Simulation summary

We ran DFT (r2SCAN) on cubic ScTcBe$_{2}$ (space group Fm$\bar{3}$m) and found that its net magnetic moment is 0.00 μB per formula unit.

We ran DFT (r2SCAN) on hexagonal MnTa$_{4}$Se$_{8}$ (space group P6$_{3}$/mmc) and found that its net magnetic moment is 0.00 μB per formula unit.

When cubic Cr$_{4}$CoGaS$_{8}$ (space group F$\bar{4}$3m) is calculated with DFT (r2SCAN) (remark: other calculations of this phase find no net moment), the net magnetic moment is 14.0 μB per formula unit.

We ran HSEsol on monoclinic Pd$_{4}$CoIr$_{7}$ (space group C2) (remark: another spin order may be lower) and found that its net magnetic moment is 3.07 μB per formula unit.

We ran DFT (r2SCAN) on cubic PdGe$_{32}$Si$_{31}$ (space group P$\bar{4}$3m) and found that its net magnetic moment is 0.00 μB per formula unit.

We ran DFT (r2SCAN) on tetragonal La$_{2}$RuAlO$_{6}$ (space group P4/mmm) (remark: another spin order may be lower) and found that its net magnetic moment is 0.97 μB per formula unit.

We ran r²SCAN+rVV10 on PaSeBr2 (space group P21/m) and found that its net magnetic moment is 0.00 μB per formula unit.

We ran DFT (r2SCAN) on Sc3InO (space group Pm-3m) and found that its net magnetic moment is 0.00 μB per formula unit.

When monoclinic LaC$_{4}$ (space group C2/m) is calculated with r²SCAN+rVV10, the net magnetic moment is 0.00 μB per formula unit.

We ran HSE06+D3 on rhombohedral CuAu$_{3}$TeSe (space group R3m) and found that its net magnetic moment is 0.00 μB per formula unit.

We ran DFT (r2SCAN) on ZnBeS2 (space group P-4m2) and found that its net magnetic moment is 0.00 μB per formula unit.

When hexagonal Ta$_{2}$RhAl$_{3}$ (space group P6$_{3}$/mmc) is calculated with DFT (r2SCAN), the net magnetic moment is 0.00 μB per formula unit.

We ran DFT (r2SCAN) on orthorhombic Cs$_{2}$Cu(CO$_{3}$)$_{2}$ (space group Fdd2) and found that its net magnetic moment is 0.00 μB per formula unit.

When Hf3FeRh2 (space group P4/mmm) is calculated with PBEsol+SOC, the net magnetic moment is 0.30 μB per formula unit.

When rhombohedral K$_{4}$ZnP$_{2}$ (space group R$\bar{3}$m) is calculated with LAK, the net magnetic moment is 0.00 μB per formula unit.

We ran DFT (r2SCAN) on cubic Ni$_{2}$MnIn (space group Fm$\bar{3}$m) and found that its net magnetic moment is 4.89 μB per formula unit.

When monoclinic NH$_{4}$Co(HCO$_{2}$)Cl$_{2}$ (space group C2/c) is calculated with r²SCAN+U+rVV10, the net magnetic moment is 0.00 μB per formula unit.

When orthorhombic Ti$_{3}$Al$_{2}$Si$_{4}$ (space group Imm2) is calculated with DFT (r2SCAN), the net magnetic moment is 0.00 μB per formula unit.

When cubic Mn$_{3}$Pt (space group Pm$\bar{3}$m) is calculated with DFT-PBEsol, the net magnetic moment is 1.86 μB per formula unit.

We ran r²SCAN+rVV10 on YCrNbO7 (space group R3m) and found that its net magnetic moment is 0.00 μB per formula unit.

When L10 PtFe is calculated with WC (remark: not the ground state), the net magnetic moment is 0.00 μB per formula unit.

When tetragonal RuCoAl (space group I4mm) is calculated with DFT-PBEsol (remark: another spin order may be lower), the net magnetic moment is 2.09 μB per formula unit.

We ran DFT (r2SCAN) on trigonal KSc$_{2}$AsS$_{2}$ (space group P$\bar{3}$m1) and found that its net magnetic moment is 0.00 μB per formula unit.

We ran LDA+SOC on orthorhombic WTi$_{3}$N$_{4}$ (space group Pmm2) and found that its net magnetic moment is 0.00 μB per formula unit.